Computed values

- cubic perovskite KCdF3, valence-band holes: r2SCAN + spin-orbit coupling (PF/τ)_max (300 K) 35 ×10¹⁰ W/(m K² s), (PF/τ)_max (600 K) 64 ×10¹⁰ W/(m K² s), (PF/τ)_max (900 K) 89 ×10¹⁰ W/(m K² s)
- PbFCl-type NdSF, negative charge carriers (e⁻): r2SCAN + spin-orbit coupling (PF/τ)_max (300 K) 3.1 ×10¹⁰ W/(m K² s), (PF/τ)_max (600 K) 8.7 ×10¹⁰ W/(m K² s), (PF/τ)_max (900 K) 16 ×10¹⁰ W/(m K² s)
- chalcopyrite AgAlSe2 (I-42d), electrons: HSE06 + spin-orbit coupling (PF/τ)_max (300 K) 1.7 ×10¹⁰ W/(m K² s), (PF/τ)_max (600 K) 4.5 ×10¹⁰ W/(m K² s), (PF/τ)_max (900 K) 8.1 ×10¹⁰ W/(m K² s)
- Ag2Ga2GeO6 (C2/m), valence-band holes: r2SCAN + spin-orbit coupling (PF/τ)_max (300 K) 12 ×10¹⁰ W/(m K² s), (PF/τ)_max (600 K) 23 ×10¹⁰ W/(m K² s), (PF/τ)_max (900 K) 33 ×10¹⁰ W/(m K² s)
- LaAgSeS (R-3m), electrons: HSE06 + spin-orbit coupling largest ratio of power factor to scattering time at 300 K with a thermopower of at least 100 μV/K in magnitude 2.6 ×10¹⁰ W/(m K² s), largest ratio of power factor to scattering time at 600 K with a thermopower of at least 100 μV/K in magnitude 11 ×10¹⁰ W/(m K² s)
- α-SnS (Pnma), holes: HSE06 + spin-orbit coupling (PF/τ)_max (300 K) 9.3 ×10¹⁰ W/(m K² s), (PF/τ)_max (600 K) 22 ×10¹⁰ W/(m K² s), (PF/τ)_max (900 K) 38 ×10¹⁰ W/(m K² s)
- ilmenite-type MgSnO3 (R-3), negative charge carriers (e⁻): HSE06 + spin-orbit coupling (PF/τ)_max (300 K) 2.3 ×10¹⁰ W/(m K² s), (PF/τ)_max (600 K) 6.4 ×10¹⁰ W/(m K² s), (PF/τ)_max (900 K) 12 ×10¹⁰ W/(m K² s)
- Al2O3 (Pna21), holes: HSE06 + spin-orbit coupling (remark: The holes are so heavy that they may hop rather than move in bands, which the calculation assumes) (PF/τ)_max (300 K) 14 ×10¹⁰ W/(m K² s), (PF/τ)_max (600 K) 15 ×10¹⁰ W/(m K² s), (PF/τ)_max (900 K) 14 ×10¹⁰ W/(m K² s)
- La3Y13O24 (C2), negative charge carriers (e⁻): HSE06 + spin-orbit coupling (PF/τ)_max (300 K) 3.0 ×10¹⁰ W/(m K² s), (PF/τ)_max (600 K) 7.8 ×10¹⁰ W/(m K² s), (PF/τ)_max (900 K) 12 ×10¹⁰ W/(m K² s)
- BaTe2 (Pnma), holes: HSE06 + spin-orbit coupling (PF/τ)_max (300 K) 12 ×10¹⁰ W/(m K² s), (PF/τ)_max (600 K) 22 ×10¹⁰ W/(m K² s), (PF/τ)_max (900 K) 27 ×10¹⁰ W/(m K² s)
- Ag2GeTe2S (Cmc21), valence-band holes: HSE06 + spin-orbit coupling (PF/τ)_max (300 K) 6.6 ×10¹⁰ W/(m K² s), (PF/τ)_max (600 K) 20 ×10¹⁰ W/(m K² s), (PF/τ)_max (900 K) 32 ×10¹⁰ W/(m K² s)
- orthorhombic LaGaO3, valence-band holes: HSE06 + spin-orbit coupling (PF/τ)_max (300 K) 50 ×10¹⁰ W/(m K² s), (PF/τ)_max (600 K) 66 ×10¹⁰ W/(m K² s), (PF/τ)_max (900 K) 69 ×10¹⁰ W/(m K² s)
- Ag3TaTe2Se2 (Cmm2), holes: HSE06 + spin-orbit coupling largest ratio of power factor to scattering time at 300 K with a thermopower of at least 100 μV/K in magnitude 2.8 ×10¹⁰ W/(m K² s), largest ratio of power factor to scattering time at 600 K with a thermopower of at least 100 μV/K in magnitude 17 ×10¹⁰ W/(m K² s)
- InAlAs2 (R3m), electrons: r2SCAN + spin-orbit coupling (PF/τ)_max (300 K) 5.8 ×10¹⁰ W/(m K² s), (PF/τ)_max (600 K) 22 ×10¹⁰ W/(m K² s), (PF/τ)_max (900 K) 49 ×10¹⁰ W/(m K² s)
- Rb2Li14Pb3O14 (Immm), negative charge carriers (e⁻): r2SCAN + spin-orbit coupling (PF/τ)_max (300 K) 3.1 ×10¹⁰ W/(m K² s), (PF/τ)_max (600 K) 8.4 ×10¹⁰ W/(m K² s), (PF/τ)_max (900 K) 14 ×10¹⁰ W/(m K² s)
- aluminate sodalite Ca4Al6O12Te, valence-band holes: r2SCAN + spin-orbit coupling (remark: The holes are so heavy that they may hop rather than move in bands, which the calculation assumes) (PF/τ)_max (300 K) 3.9 ×10¹⁰ W/(m K² s), (PF/τ)_max (600 K) 2.5 ×10¹⁰ W/(m K² s), (PF/τ)_max (900 K) 1.8 ×10¹⁰ W/(m K² s)
- Sr3CrN3 (P63/m), valence-band holes: HSE06 + spin-orbit coupling (PF/τ)_max (300 K) 0.0089 ×10¹⁰ W/(m K² s)
- TlSe-type TlInTe2, valence-band holes: r2SCAN + spin-orbit coupling (remark: The undoped crystal's own electrons and holes change the coefficient by 10 μV/K or more up to 10¹⁸ per cm³ at 600 K and up to 10¹⁹ at 900 K, and the second set's often at heavier doping and lower temperature too. Those values hang on the gap, and on giving electrons and holes the same relaxation time. r2SCAN usually makes a gap too narrow. HSE06 gives these bands a gap of 0.84 eV) largest ratio of power factor to scattering time at 300 K with a thermopower of at least 100 μV/K in magnitude 3.3 ×10¹⁰ W/(m K² s), largest ratio of power factor to scattering time at 600 K with a thermopower of at least 100 μV/K in magnitude 8.4 ×10¹⁰ W/(m K² s), largest ratio of power factor to scattering time at 900 K with a thermopower of at least 100 μV/K in magnitude 17 ×10¹⁰ W/(m K² s)
- MgZn3F8 (Cm), negative charge carriers (e⁻): r2SCAN + spin-orbit coupling (PF/τ)_max (300 K) 3.0 ×10¹⁰ W/(m K² s), (PF/τ)_max (600 K) 8.5 ×10¹⁰ W/(m K² s), (PF/τ)_max (900 K) 15 ×10¹⁰ W/(m K² s)
- SrV2O6 (P-31m), electrons: HSE06 + spin-orbit coupling (PF/τ)_max (300 K) 22 ×10¹⁰ W/(m K² s), (PF/τ)_max (600 K) 42 ×10¹⁰ W/(m K² s), (PF/τ)_max (900 K) 57 ×10¹⁰ W/(m K² s)
- AgSCN (C2/c), negative charge carriers (e⁻): HSE06 + spin-orbit coupling (PF/τ)_max (300 K) 5.6 ×10¹⁰ W/(m K² s), (PF/τ)_max (600 K) 17 ×10¹⁰ W/(m K² s), (PF/τ)_max (900 K) 32 ×10¹⁰ W/(m K² s)
- Y2MgF8 (C2/m), valence-band holes: r2SCAN + spin-orbit coupling (remark: The holes are so heavy that they may hop rather than move in bands, which the calculation assumes) (PF/τ)_max (300 K) 14 ×10¹⁰ W/(m K² s), (PF/τ)_max (600 K) 16 ×10¹⁰ W/(m K² s), (PF/τ)_max (900 K) 17 ×10¹⁰ W/(m K² s)
- Ba3Al4O9 (P-1), valence-band holes: r2SCAN + spin-orbit coupling (remark: The holes are so heavy that they may hop rather than move in bands, which the calculation assumes) (PF/τ)_max (300 K) 3.4 ×10¹⁰ W/(m K² s)
- Sr(N3)2 (Fddd), valence-band holes: HSE06 + spin-orbit coupling (remark: The holes are so heavy that they may hop rather than move in bands, which the calculation assumes) (PF/τ)_max (300 K) 18 ×10¹⁰ W/(m K² s), (PF/τ)_max (600 K) 25 ×10¹⁰ W/(m K² s), (PF/τ)_max (900 K) 29 ×10¹⁰ W/(m K² s)